Calculated properties

We ran DFT (r2SCAN) on orthorhombic RhPt5 in #65 and found that its abs(m_spin) on Rh (SOC) is 0.90 Bohr magnetons, its abs(m_spin) on Pt (SOC) is 0.35 Bohr magnetons and its total spin magnetization with SOC is 2.56 μB per formula unit.
We ran DFT (r2SCAN) on tetragonal SrMg2Ge2 in #139 and found that its zz component of the Sr electric-field-gradient tensor in its principal axis system is 1.97 ×10²¹ V/m², its quadrupole asymmetry parameter for strontium is 0.00, its modulus of the strontium nuclear quadrupole coupling e²Qq/h is 14.5 MHz, its position of the highest-frequency peak in the strontium NQR spectrum is 2.42 MHz, its zz component of the Mg electric-field-gradient tensor in its principal axis system is -0.25 ×10²¹ V/m² and its quadrupole asymmetry parameter for magnesium is 0.00.
When Sr3Pt4Ga7 in C2/m is calculated with DFT (r2SCAN), the heat of formation is -0.77 eV per atom.
When orthorhombic LaPd2Al3 in #63 is calculated with DFT (r2SCAN), the Al 3p electron count per atom (filled states) is 2.1 and the band center ε_3p − EF of occupied Al states is -3.11 eV.
When conduction electrons in tetragonal ordered Mg0.5Zn0.5Se in #122 is calculated with r2SCAN + spin-orbit coupling, the S at carrier concentration 1e+18 cm⁻³ and T = 600 K is -365 μV K⁻¹, the S at carrier concentration 1e+19 cm⁻³ and T = 600 K is -180 μV K⁻¹ and the S at carrier concentration 1e+20 cm⁻³ and T = 600 K is -56 μV K⁻¹.
We ran DFT (r2SCAN) on hexagonal SrIr3B2 in #191 and found that its density is 13.86 g/cm3, its E_compound − E_competing phases is 34 meV atom⁻¹, its E_coh per atom is 6.50 eV per atom and its density of states at the Fermi energy is 0.16 per eV per atom.
We ran HSEsol on triclinic Ag15CuCd8Ge8Se32 in #1 and found that its computed electronic band gap is 0.91 eV.
When tetragonal CrHfCN in #119 is calculated with DFT (r2SCAN), the magnetic moment is 0.66 Bohr magnetons per atom.
We ran r2SCAN with HSE06 band edges on the point defect Y_Ca in chromatite (CaCrO4) (growth conditions most conducive to defect formation) (remark: further charges may be stable; Its formation energy is below zero at every Fermi level, so either the crystal takes up this defect in bulk, or a competing phase that would limit it isn't listed) and found that its formation energy for EF in the middle of the band gap is -0.98 eV.
When tetragonal Hf4FeSi in #124 is calculated with r2SCAN + spin-orbit coupling, the orbital moment μL of Fe for spins parallel to the c axis is 0.055 Bohr magnetons.
When triclinic WHCl6 in #2 is calculated with r2SCAN+U+rVV10, the VB1–VB2 splitting in the spin channel of the VBM is 0.66 eV.
We ran DFT (PBEsol) on defect chalcopyrite ZnAl2Te4 and found that its frequency of the lowest Γ-point optical mode (negative values denote imaginary frequencies) is 60.09 cm^-1, its average κL at room temperature is 4.516 W/m-K, its κL (⊥ c, 300 K) is 4.365 W/m-K, its lattice thermal conductivity in the c direction at room temperature is 4.817 W/m-K and its average κL at room temperature (isotopically pure) is 4.638 W/m-K.
When orthorhombic ScNiAl2 in #63 is calculated with DFT (r2SCAN), the ħω_p (r²SCAN) is 4.07 eV, the 300 K resistivity of 8-nm-wide square nanowires calculated with the r²SCAN functional is 21.3 micro-ohm cm, the r2SCAN electron-phonon resistivity at 77 K in the Ziman approximation is 1.83 micro-ohm cm, the Drude relaxation time at room temperature (r2SCAN) is 17.3 fs, the r2SCAN relative temperature coefficient of the electron-phonon resistivity, d(ln ρ)/dT, at room temperature is 0.389 % per K and the ρ_max/ρ_min over crystal directions is 2.12.
We ran DFT (r2SCAN) on MgNi2RhN in P4/mmm and found that its N_3d(EF) of Ni in states/(eV·Ni atom) is 0.91, its N_4d(EF) of Rh in states/(eV·Rh atom) is 1.14 and its N_2p(EF) of N in states/(eV·N atom) is 0.58.
When Pm-3n V3Sn(100) on Pca21 ZrO2(100) is calculated with r2SCAN+rVV10 with HSE06 band edges (remark: this method failed a lab check: a barrier's change between two metals on one substrate), the Schottky barrier Φn is 1.28 eV and the Schottky barrier Φp is 4.22 eV.
When monoclinic Li4Ni3Mn3W2O16 in #8 is calculated with r2SCAN+U, the heat of formation is -1.98 eV per atom.
When La2CuSi2 in C2/m is calculated with DFT (r2SCAN), the shear modulus G is 39 GPa and the elastic modulus (E) is 99 GPa.
When amorphous Hf33Al29La25Zr13 oxide is calculated with r2SCAN+rVV10 (remark: a learned potential made the glass), the density is 6.401 g/cm3, the elastic modulus (E) is 110.979 GPa, the avg. CN of cations is 5.829, the avg. bond length is 2.159 Å and the per-atom formation energy is -3.594 eV per atom.
We ran DFT (PBEsol) on ZrNi3 in Fmmm and found that its DOS within ~0.4 eV of EF is 0.891 states/eV per atom and its maximum phonon frequency at Γ (simulation cell) is 251.4 cm^-1.
We ran DFT (r2SCAN) on tetragonal MoPdPt14 in #123 and found that its DOS at EF with SOC is 1.23 per eV per atom.
We ran rSCAN on Sr2In in I4/mmm and found that its atomic volume is 41.3 Å³/atom.
When interstitial H in ZnWO4 in P2/c (in the growth that favours it most) is calculated with r2SCAN with HSE06 band edges (remark: further charges may be stable), the formation energy at the VBM for charge state +1 is -2.45 eV, the formation energy at the VBM for charge state 0 is 1.47 eV and the formation energy at the VBM for charge state -1 is 6.66 eV.
When rhombohedral Bi4Se2S in #166 is calculated with r2SCAN+rVV10, the shear modulus G is 19.1 GPa, the elastic modulus (E) is 49.1 GPa, the Poisson ratio is 0.28, the density is 8.13 g/cm3, the B is 34.3 GPa and the AU is 2.3. In the lab, Bi4Se2S (R-3m) shows a density of 8.12 g/cm³ (laitakarite).
We ran r2SCAN + spin-orbit coupling on holes in CdZnTeSe in Cc and found that its S at carrier concentration 1e+18 cm⁻³ and T = 600 K is 564 μV K⁻¹, its S at carrier concentration 1e+19 cm⁻³ and T = 600 K is 369 μV K⁻¹, its S at carrier concentration 1e+20 cm⁻³ and T = 600 K is 196 μV K⁻¹ and its S at carrier concentration 1e+21 cm⁻³ and T = 600 K is 74 μV K⁻¹.